Calculated properties

The (11-20) surface of InCrO2 in R-3m (9.0 Å film) was studied in HSE06 hybrid DFT, where its surface ionisation energy equals 3.9 eV.
A sheet of PbBi2S4 in R-3m (2 layers) was studied in DFT-LDA, where its surface ionisation energy equals 6.2 eV.
An isolated sheet of Ag$_{2}$TeI$_{6}$ in P$\bar{3}$1m (2L) was studied in r2SCAN meta-GGA, where its surface ionisation energy equals 6.0 eV.
4H-zinc(II) sulfide(21$\bar{3}$0) surface (ZnS termination above Zn$_{2}$S$_{2}$, from the bulk band edges) was studied in HSE06 hybrid DFT, where its surface ionisation energy equals 6.8 eV. When ZnS (phase not stated) is measured, the surface ionisation energy is 7.5 eV.
Within DFT-LDA, an isolated sheet of NbS$_{2}$Br$_{2}$ in C2/m (3L) is found to have a surface ionisation energy of 5.8 eV.
perovskite cadmium metastannate(1 0 0) surface (film thickness 8.4 Å) was studied in r²SCAN+D3(BJ)-ATM, where its surface ionisation energy equals 6.7 eV.
A (0 1 0) slab of radium carbonate (RaCO$_{3}$) in Pbcm was studied in r²SCAN+rVV10, where its surface ionisation energy equals 5.2 eV.
Within HSE06 hybrid DFT, Ca$_{11}$Si$_{4}$O$_{18}$S(1 0 1) surface in I4/mmm (Ca termination above 2 O, from the bulk band edges) is found to have a surface ionisation energy of 5.9 eV.
Cd$_{4}$SSe$_{3}$(0 1 0) surface in C2/m (film thickness 7.9 Å) was studied in HSE06 hybrid DFT, where its surface ionisation energy equals 5.5 eV.
Within HSE06 hybrid DFT, Mg$_{5}$SeS$_{4}$(0 0 1) surface in I4/mmm (MgS termination above MgS, MgS and MgS, from the bulk band edges) is found to have a surface ionisation energy of 5.8 eV.
IrInLaO$_{6}$(10$\bar{1}$0) surface in P$\bar{3}$1c (In (out of InIrO$_{2}$) termination above 2 O, IrO$_{2}$ (out of InIrO$_{2}$), 2 O, 2 La, 2 O and InIrO$_{2}$, from the bulk band edges) was studied in HSE06 hybrid DFT, where its surface ionisation energy equals 6.2 eV.
Within r2SCAN meta-GGA, Bi$_{2}$Si$_{3}$O$_{9}$(10$\bar{1}$1) surface in P6$_{3}$/m (SiO termination above O, from the bulk band edges) is found to have a surface ionisation energy of 5.9 eV.
Hg$_{2}$CdSTe$_{2}$(1 0 0) surface in Imm2 (film thickness 8.9 Å) was studied in HSE06 hybrid DFT, where its surface ionisation energy equals 5.6 eV.
Within r²SCAN+rVV10, Pt$_{2}$SbAs$_{3}$(0 0 1) surface in P2$_{1}$ is found to have a surface ionisation energy of 5.3 eV.
Ba$_{6}$Si$_{2}$O(0 0 1) surface in P2$_{1}$/c (2 Ba termination above Ba, from the bulk band edges) was studied in r2SCAN meta-GGA, where its surface ionisation energy equals 2.2 eV.
Within r2SCAN meta-GGA, BaLiSb(1 0 1) surface in Pnma is found to have a surface ionisation energy of 2.7 eV.
The (100) surface of Ca2Sb2O2Se3 in C2/m (ending in half a plane of Se over Ca, from the bulk band edges) was studied in HSE06 hybrid DFT, where its surface ionisation energy equals 4.2 eV.
Within HSE06 hybrid DFT, HgMgSe$_{2}$(10$\bar{1}$4) surface in R3m (half a layer of MgHg termination above Se, from the bulk band edges) is found to have a surface ionisation energy of 6.5 eV.
SnPb$_{3}$Se$_{3}$Te(1 1 0) surface in P4mm (film thickness 6.3 Å) was studied in r2SCAN meta-GGA, where its surface ionisation energy equals 4.0 eV.
ZnCdSi$_{2}$As$_{4}$(0 0 1) surface in I$\bar{4}$ (half a layer of CdSi termination above 2 As, from the bulk band edges) was studied in r2SCAN meta-GGA, where its surface ionisation energy equals 4.7 eV.
SnMg$_{2}$SiAs$_{4}$(1 0 0) surface in I$\bar{4}$ (film thickness 9.0 Å) was studied in HISS, where its surface ionisation energy equals 5.3 eV.
A (1 0 0) slab of strontianite (strontium carbonate) in Pnma (CO$_{3}$ termination above 2 Sr, from the bulk band edges) was studied in r2SCAN meta-GGA, where its surface ionisation energy equals 6.3 eV.
Cd$_{3}$LiCsO$_{4}$(0 1 0) surface in Cm (film thickness 7.5 Å) was studied in PBEsol+D3(BJ), where its surface ionisation energy equals 4.7 eV.
Within vdW-DF-C09, a sheet of Sr2SeBr2 in R-3m (2 layers) is found to have a surface ionisation energy of 6.9 eV.